DFT results

Formula; Symmetry; Functional; Remark; Result
W6Si3C2N; P2; DFT (r2SCAN); -; "volume of the conventional unit cell 156.0 Å³; number of formula units Z 1"
La2Mn2O3Se2; I4/mmm; DFT (r2SCAN); not the ground state; "unit-cell volume (18 atoms) 327.0 Å³; volume per atom 18.16 Å³"
Ru₂P₂SeS; P2₁; DFT (PBEsol); -; "volume of the conventional unit cell 184.7 Å³; number of formula units Z 2"
SrZrCu₂Zn₂; P3̄m1; PET-OMAD-S (machine-learned potential); -; "volume of the conventional unit cell 116.1 Å³; number of formula units Z 1"
SrCaSTe; R3m; DFT (PBE); -; unit cell volume (hexagonal axes, 12 atoms) 361.5 Å³
Zr₂Ga₃; Fdd2; DFT (r2SCAN); -; conventional cell volume (40 atoms) 717.6 Å³
Au₂PdIn; I4/mmm; optB88-vdW; -; unit cell volume (Z = 2) 144.5 Å³
FeNbO4; Pmmn; r2SCAN+U; -; cell volume V (Z = 4) 267.4 Å³
RbCu₃V₄O₁₂; Im3̄; DFT (r2SCAN); -; "unit-cell volume 390.4 Å³; number of atoms in the cell 40"
MnP-type ZrTe; Pnma; DFT (r2SCAN); -; "conventional cell volume 198.2 Å³; number of atoms in the cell 8"
Ba₄Zr₃TiO₁₂; P4/mmm; DFT (r2SCAN); -; volume of the unit cell (20 atoms) 287.4 Å³
Ca2RuH6; Fm-3m; DFT (PBE); -; cell volume (Z = 4) 375.8 Å³